Calculated properties

Q: What does DFT-r2SCAN give for monoclinic PbO2 in C2/m, monoclinic (at 300 K)?
A: The median free path of the heat carriers is 43 nm, the median vg of heat-carrying phonons is 2.1 km/s and the median τph (heat carriers) is 18 ps.

Q: What does DFT-r2SCAN give for post-perovskite NaZnF3 in Cmcm, orthorhombic (at 300 K)?
A: The median free path of the heat carriers is 5.1 nm, the median vg of heat-carrying phonons is 2.6 km/s and the median τph (heat carriers) is 1.7 ps.

Task: estimate the DFT-r2SCAN result for orthorhombic Sr2YCu2AlO7 in Ima2, orthorhombic (at 300 K).
Answer: median free path of the heat carriers 7.9 nm, median vg of heat-carrying phonons 2.7 km/s and median τph (heat carriers) 3.6 ps

Q: What does r²SCAN+rVV10 give for tetragonal Ba2SeF2 in I4/mmm, tetragonal (at 300 K)?
A: The median free path of the heat carriers is 15 nm, the median vg of heat-carrying phonons is 1.9 km/s and the median τph (heat carriers) is 8.3 ps.

Task: estimate the r²SCAN+U result for perovskite KNiF3 in Pm-3m (at 300 K).
Answer: median free path of the heat carriers 6.4 nm, median vg of heat-carrying phonons 2.8 km/s and median τph (heat carriers) 2.2 ps

Task: estimate the r²SCAN+rVV10 result for In5P3S3 in Pmm2 (at 300 K).
Answer: median free path of the heat carriers 57 nm, median vg of heat-carrying phonons 1.8 km/s and median τph (heat carriers) 31 ps

Q: What does DFT-r2SCAN give for matlockite-type PrOCl (at 300 K)?
A: The median free path of the heat carriers is 11 nm, the median vg of heat-carrying phonons is 2.5 km/s and the median τph (heat carriers) is 5.2 ps.

Q: What does r²SCAN+U give for MnSn2O6 in P42/mnm (at 300 K)?
A: The median free path of the heat carriers is 110 nm, the median vg of heat-carrying phonons is 3.8 km/s and the median τph (heat carriers) is 24 ps.

Q: What does DFT-r2SCAN give for cubic ZnIr2S4 in Fd-3m, cubic (at 300 K)?
A: The median free path of the heat carriers is 200 nm, the median vg of heat-carrying phonons is 2.7 km/s and the median τph (heat carriers) is 76 ps.

Q: What does r²SCAN+rVV10 give for rhombohedral BiInSe3 in R3m, rhombohedral (at 300 K)?
A: The median free path of the heat carriers is 13 nm, the median vg of heat-carrying phonons is 1.5 km/s and the median τph (heat carriers) is 7.6 ps.

Task: estimate the DFT-r2SCAN result for monoclinic Rb2Gd4Cu4S9 in C2/m, monoclinic (at 300 K).
Answer: median free path of the heat carriers 23 nm, median vg of heat-carrying phonons 2.3 km/s and median τph (heat carriers) 10 ps

Task: estimate the DFT-r2SCAN result for rhombohedral Zn3InGaO6 in R3m, rhombohedral (at 300 K).
Answer: median free path of the heat carriers 130 nm, median vg of heat-carrying phonons 2.8 km/s and median τph (heat carriers) 40 ps

Q: What does r²SCAN+rVV10 give for tetragonal AgAlSe2 in P-4m2, tetragonal (at 300 K)?
A: The median free path of the heat carriers is 6.2 nm, the median vg of heat-carrying phonons is 2.2 km/s and the median τph (heat carriers) is 2.6 ps.

Q: What does DFT-r2SCAN give for monoclinic CsAs3O8 in C2/c, monoclinic (at 300 K)?
A: The median free path of the heat carriers is 8.0 nm, the median vg of heat-carrying phonons is 2.1 km/s and the median τph (heat carriers) is 5.4 ps.

Q: What does DFT-r2SCAN give for monoclinic SrPd(PO4)2 in C2/c, monoclinic (at 300 K)?
A: The median free path of the heat carriers is 25 nm, the median vg of heat-carrying phonons is 2.9 km/s and the median τph (heat carriers) is 7.2 ps.

Task: estimate the r²SCAN+rVV10 result for rhombohedral MnSeS in R3m, rhombohedral (at 600 K).
Answer: median free path of the heat carriers 33 nm, median vg of heat-carrying phonons 2.8 km/s and median τph (heat carriers) 9.4 ps